Crystal	Space group	Theory	Remark	Result
monoclinic NaBiZnTe3	No. 11	r²SCAN+rVV10	-	occupied Te 5s band centre relative to the VBM -10.45 eV; Te 5p orbital occupancy per atom 4.7; occupied Te 5p band centre relative to the VBM -1.86 eV
Ag2HgSnTe2Se2	C2	r²SCAN+rVV10	-	bulk modulus B 36 GPa
monolayer PtS2 on VSe2	-	r²SCAN+rVV10 with HSE06 band edges	this method failed a lab check: a barrier's change between two contacts, against spectra	barrier height Φ_Bn 0.956 eV; barrier height Φ_Bp 1.695 eV
monoclinic Pb4Cd3TeS2Se4	No. 8	SevenNet-l3i5 (machine-learned potential)	-	formation energy per atom -0.50 eV per atom